HISS gives ZnAg2Au [P4/mmm] (on the lattice of AuCu2Zn) a density of states within about 0.2 eV of the Fermi energy of 0.248 states/eV per atom and a Fermi velocity averaged over the Fermi surface of 11.37 10⁵ m/s. r²SCAN+D3(BJ) predicts that CuClI [P-1] (-0.75% uniaxial strain along [100]) has a density of states within about 0.2 eV of the Fermi energy of 0.555 states/eV per atom, a strain energy of 0.179 meV atom⁻¹ and a σ_uniaxial (tensile > 0) of -0.183 GPa. r²SCAN+SOC gives InSc3O [Pm-3m] a density of states within about 0.2 eV of the Fermi energy of 0.616 states/eV per atom. r²SCAN predicts that Hf2Ti2In [Pmmm] (+2% biaxial strain in the (001) plane) has a density of states within about 0.2 eV of the Fermi energy of 0.906 states/eV per atom and an average in-plane normal stress (+ tensile, − compressive) of 3.319 GPa. HSE06 gives the (100) surface of BaPt2GeBi [P21/m] (19.1 Å film) a density of states within about 0.2 eV of the Fermi energy of 0.371 states/eV per atom. LDA predicts that HgSnS [Cmcm] (at 2 GPa) has a density of states within about 0.2 eV of the Fermi energy of 0.154 states/eV per atom. GGA-PBEsol gives Ga2In2N3As [Pmm2] a density of states within about 0.2 eV of the Fermi energy of 0.115 states/eV per atom, a Voigt–Reuss–Hill shear modulus of 45.16 GPa, a Young's modulus E in the Hill approximation of 120.4 GPa, a Poisson's ratio (Voigt–Reuss–Hill average) of 0.333, a theoretical Vickers hardness (Hv, empirical model) of 6.819 GPa and an isotropic aggregate VP of 5.309 km/s. r²SCAN-L gives Ta3Ru3Ga2 [R3m] a density of states within about 0.2 eV of the Fermi energy of 0.635 states/eV per atom.